Within GGA-PBEsol, CaTi2Ir2 (space group I4/mmm) (at 2.5 GPa) is found to have a lowest optical phonon at the zone centre (negative if imaginary) of 111.0 cm⁻¹.

SnSeS4 (space group #10) (external pressure of 4 GPa) was studied in r2SCAN+rVV10, where its lowest optical phonon at the zone centre (negative if imaginary) equals -49.38 cm⁻¹.

SrSbAsO6 (space group #149) was studied in PET-OMAD-S+D3(BJ) (machine-learned potential), where its lowest optical phonon at the zone centre (negative if imaginary) equals 132.1 cm⁻¹, its mean lattice thermal conductivity at 300 K equals 8.397 W/(m K), its lattice thermal conductivity across the c axis at 300 K equals 10.31 W/(m K), its lattice thermal conductivity along the c axis at 300 K equals 4.576 W/(m K) and its mean lattice thermal conductivity at 300 K with a single isotope of each element equals 8.431 W/(m K).

Within GGA-PBEsol, K4IBrCl2F4 (space group #38) is found to have a lowest optical phonon at the zone centre (negative if imaginary) of 34.06 cm⁻¹, a mean electronic relative permittivity of 2.729 and a long-wavelength refractive index (mean over directions) of 1.652.

Within r2SCAN meta-GGA, KRbLiVTe4 (space group I-4) is found to have a lowest optical phonon at the zone centre (negative if imaginary) of 16.82 cm⁻¹.

Within r2SCAN+D3(BJ), ZrSn2S4Se2 (space group #156) (uniaxially strained by -1.5% along [11-20]) is found to have a lowest optical phonon at the zone centre (negative if imaginary) of 20.84 cm⁻¹.

BNbO4 (space group #216) was studied in SevenNet-0 (machine-learned potential), where its lowest optical phonon at the zone centre (negative if imaginary) equals -51.36 cm⁻¹.

Within r2SCAN meta-GGA, HfTi2GeC4 (space group #156) is found to have a lowest optical phonon at the zone centre (negative if imaginary) of 77.70 cm⁻¹, a mean lattice thermal conductivity at 300 K of 38.92 W/(m K), a lattice thermal conductivity across the c axis at 300 K of 52.23 W/(m K) and a mean lattice thermal conductivity at 300 K with a single isotope of each element of 43.63 W/(m K).